Computed values

r2SCAN+U gives monoclinic NiWO₄ in C2/m, monoclinic (at a temperature of 600 K) a lattice thermal conductivity (a) of 3.1 W/(m K), a lattice thermal conductivity (b) of 2.7 W/(m K) and a lattice thermal conductivity (c) of 2.9 W/(m K).
r2SCANh predicts that orthorhombic Mg₃ZnSe₄ in Pmn2₁, orthorhombic has a formation energy of -1.35 eV/atom.
r2SCAN with HSE06 band edges predicts that Hᵢ in Heusler Ru₂TiSn in Fm3̄m, cubic (Δμ at the growth limit of lowest defect ΔHf) has a formation energy with Fermi level in mid gap of 2.06 eV.
r2SCAN meta-GGA gives triclinic Li₃CuB₃O₇ in P1̄, triclinic an elastic constant (C11) of 66.3 GPa, an elastic constant (C12) of 42.3 GPa, an elastic constant (C13) of 41.8 GPa, an elastic constant (C22) of 191 GPa, an elastic constant (C23) of 39.5 GPa and an elastic constant (C33) of 203 GPa.
r2SCAN meta-GGA predicts that orthorhombic YNi₅Ge₂ in Immm, orthorhombic has an absorption of a small sphere in water (400 to 700 nm) of 22 μm²/μm³ and an absorption of a small sphere in water (700 to 1350 nm) of 4.3 μm²/μm³.
r2SCAN with HSE06's shift gives non-crystalline Si₀.₉₁Zr₀.₀₉OxNy (N/(N+O) = 0.62) (remark: a learned potential made the glass) a computed Tauc gap of 4.063 eV and a refractive index at 633 nm of 1.919.
r2SCAN+U gives SrCr(AsO4)2 in C2/m a bulk over shear modulus of 1.47, a longitudinal sound speed of 5.52 km/s, a transverse sound speed of 3.30 km/s, a mean sound speed of 3.65 km/s, a Debye temperature of 459 K and a minimum lattice thermal conductivity of 1.2 W/(m K).
r2SCAN meta-GGA predicts that largely disordered Al3Pt on amorphous ZrO2 with 7 O/nm² between them (remark: a learned potential made the glass) has a work function of the parted electrode of 4.399 eV.